Computed values

Task: estimate the r²SCAN shifted to the HSE06 gap result for orthorhombic LaF₃ (space group #59).
Answer: direct-transition absorption onset at α = 1 × 10⁴ cm⁻¹ 9.13 eV, calculated absorption threshold measured from the band-gap energy 0.34 eV, direct-transition absorption onset at α = 10 × 10⁴ cm⁻¹ 9.34 eV, α_direct at λ = 589 nm 0.00 per μm and ideal solar cell efficiency for a 0.5 μm thick absorber with direct absorption only 0.0 %

Task: estimate the HSE06 hybrid DFT result for Fr3CoF6 (space group P-1).
Answer: calculated minimum vertical gap between the valence and conduction bands 4.23 eV and bandgap calculated with spin–orbit coupling (SOC) 4.16 eV

Q: What does r²SCAN + SOC give for hole transport in tetragonal Cu₂InBSe₄ (space group #82) (remark: The undoped crystal's own electrons and holes change the coefficient by 10 μV/K or more up to 10¹⁸ per cm³ at 900 K, and the second set's often at heavier doping and lower temperature too. Those values hang on the gap, and on giving electrons and holes the same relaxation time. r2SCAN usually makes a gap too narrow. HSE06 gives these bands a gap of 1.63 eV)?
A: The thermoelectric power (TEP) at 300 K with doping of 1e+18 per cubic centimetre is 604 uV/K, the thermoelectric power (TEP) at 300 K with doping of 1e+19 per cubic centimetre is 408 uV/K, the thermoelectric power (TEP) at 300 K with doping of 1e+20 per cubic centimetre is 226 uV/K and the thermoelectric power (TEP) at 300 K with doping of 1e+21 per cubic centimetre is 100 uV/K.

Task: estimate the r²SCAN with HSE06 band edges result for Cu on Zr's site in ZrO2 (space group Pca21) (remark: further charges may be stable).
Answer: (2-/3-) charge transition level below the CBM 1.79 eV